trigonal BaTiTeO6 in P-31c, trigonal | r2SCAN | rms displacement along one axis at 0 K (Ba): 0.040 Å | rms displacement along one axis at 0 K (Ti): 0.042 Å | rms displacement along one axis at 0 K (Te): 0.031 Å | rms displacement along one axis at 0 K (O): 0.058 Å
rhombohedral Sr6CdSn(BO3)6 in R-3, rhombohedral | r2SCAN | rms displacement along one axis at 0 K (Sr): 0.041 Å | rms displacement along one axis at 0 K (Cd): 0.038 Å | rms displacement along one axis at 0 K (Sn): 0.031 Å | rms displacement along one axis at 0 K (B): 0.053 Å | rms displacement along one axis at 0 K (O): 0.059 Å
orthorhombic MgZnHfO4 in Imma, orthorhombic | r2SCAN | rms displacement along one axis at 0 K (Mg): 0.050 Å | rms displacement along one axis at 0 K (Zn): 0.041 Å | rms displacement along one axis at 0 K (Hf): 0.029 Å | rms displacement along one axis at 0 K (O): 0.052 Å
monoclinic Ba3Si4P6 in P21/m, monoclinic | r2SCAN | rms displacement along one axis at 0 K (Ba): 0.043 Å | rms displacement along one axis at 0 K (Si): 0.049 Å | rms displacement along one axis at 0 K (P): 0.053 Å
orthorhombic BaPdS2 in Cmcm, orthorhombic | r2SCAN+rVV10 | rms displacement along one axis at 0 K (Ba): 0.043 Å | rms displacement along one axis at 0 K (Pd): 0.040 Å | rms displacement along one axis at 0 K (S): 0.053 Å
In6Se3S2 in R-3m | r2SCAN+rVV10 | rms displacement along one axis at 0 K (In): 0.047 Å | rms displacement along one axis at 0 K (Se): 0.046 Å | rms displacement along one axis at 0 K (S): 0.060 Å
orthorhombic ordered Mg0.25Cd0.5Zn0.25O in Imma, orthorhombic | r2SCAN | rms displacement along one axis at 0 K (Mg): 0.051 Å | rms displacement along one axis at 0 K (Cd): 0.035 Å | rms displacement along one axis at 0 K (Zn): 0.042 Å | rms displacement along one axis at 0 K (O): 0.057 Å
triclinic Tl2Ni(H2P2O7)2·2H2O in P-1, triclinic | r2SCAN+U+rVV10 | rms displacement along one axis at 0 K (Tl): 0.047 Å | rms displacement along one axis at 0 K (Ni): 0.044 Å | rms displacement along one axis at 0 K (H): 0.130 Å | rms displacement along one axis at 0 K (P): 0.046 Å | rms displacement along one axis at 0 K (O): 0.067 Å
orthorhombic Cd3SeS2 in Fdd2, orthorhombic | r2SCAN+rVV10 | rms displacement along one axis at 0 K (Cd): 0.047 Å | rms displacement along one axis at 0 K (Se): 0.046 Å | rms displacement along one axis at 0 K (S): 0.054 Å
rhombohedral In3Se4 in R-3m, rhombohedral | r2SCAN+rVV10 | rms displacement along one axis at 0 K (In): 0.044 Å | rms displacement along one axis at 0 K (Se): 0.045 Å
Cu2BeSnSe4 in I-4 | r2SCAN | rms displacement along one axis at 0 K (Cu): 0.053 Å | rms displacement along one axis at 0 K (Be): 0.071 Å | rms displacement along one axis at 0 K (Sn): 0.038 Å | rms displacement along one axis at 0 K (Se): 0.042 Å
orthorhombic ScCoB4 in Pbam, orthorhombic | r2SCAN | rms displacement along one axis at 0 K (Sc): 0.040 Å | rms displacement along one axis at 0 K (Co): 0.035 Å | rms displacement along one axis at 0 K (B): 0.053 Å
hexagonal BaIn2P2 in P63/mmc, hexagonal | r2SCAN+rVV10 | rms displacement along one axis at 0 K (Ba): 0.039 Å | rms displacement along one axis at 0 K (In): 0.040 Å | rms displacement along one axis at 0 K (P): 0.051 Å
triclinic CuPt2F12 in P-1, triclinic | r2SCAN+rVV10 | rms displacement along one axis at 0 K (Cu): 0.039 Å | rms displacement along one axis at 0 K (Pt): 0.031 Å | rms displacement along one axis at 0 K (F): 0.063 Å
monoclinic LiLa(CO3)2 in C2/c, monoclinic | r2SCAN | rms displacement along one axis at 0 K (Li): 0.080 Å | rms displacement along one axis at 0 K (La): 0.034 Å | rms displacement along one axis at 0 K (C): 0.052 Å | rms displacement along one axis at 0 K (O): 0.063 Å
orthorhombic Ba2VN3 in Cmce, orthorhombic | r2SCAN | rms displacement along one axis at 0 K (Ba): 0.038 Å | rms displacement along one axis at 0 K (V): 0.037 Å | rms displacement along one axis at 0 K (N): 0.064 Å